Computed values

Compound & Space group & Case & Method & Remark & Magnetic moment [μB per atom] \\
\hline
NiIrGa & Cm & - & r2SCAN & - & 0.20 \\
FeCr₈ & I4/mmm & - & r2SCAN & - & 0.00 \\
monoclinic WO2 & P21/c & - & r2SCAN & - & 0.00 \\
AlGa₂N₃ & Cmc2₁ & - & r2SCAN+rVV10 & - & 0.00 \\
NbCrF₆ & P1̄ & - & r2SCAN+U & - & 0.00 \\
InNiCoCd & F4̄3m & - & r2SCAN & not the ground state & 0.38 \\
AgCo₃Mo₂ & P6̄m2 & - & AM05 & - & 0.34 \\
Co₂NiAsO₆ & R3 & - & r2SCAN+U & - & 0.00 \\
HfVTiTaS₈ & P2/m & - & rev-vdW-DF2 & - & 0.12 \\
Fe₂MnSi₃ & Cmmm & using the MnFe₂Ge₃ cell parameters & HSE06 & - & 1.39 \\
BaCo(CO3)2 & P-1 & - & r2SCAN+U & - & 0.00 \\
FeCoPt & P63/mmc & - & r2SCAN & - & 1.72 \\
Cd3Al2Si3O12 & Ia-3d & - & PBE0 & - & 0.00 \\
C30H24CoN4O14 & P-1 & - & r2SCAN+rVV10 & - & 0.04 \\
Cs₃ScB₂O₆ & P2₁ & - & r2SCAN & - & 0.00 \\
Ce2Co12P7 & P-6 & - & r2SCAN & - & 0.34 \\
Ta3NbS6 & P6322 & - & r2SCAN & - & 0.00 \\
CoUP₂ & P4/nmm & - & PBEsol & - & 0.39 \\
Sn₂CoO₅ & Cmcm & - & r2SCAN+U & - & 0.00 \\
VMo2O6 & P42/mnm & - & r2SCAN & - & 0.00 \\
Sn₄AlInNa₂ & Cc & - & r2SCAN+rVV10 & - & 0.00 \\
Zr₅Al₆Nd₂₃N₂₄ & P3̄m1 & - & r2SCAN & 4f moments left out & 0.00 \\
TiHf₂O₆ & P4₂/mnm & - & r2SCAN+rVV10 & - & 0.00 \\
SrGaGeH & P3m1 & - & r2SCAN & - & 0.00 \\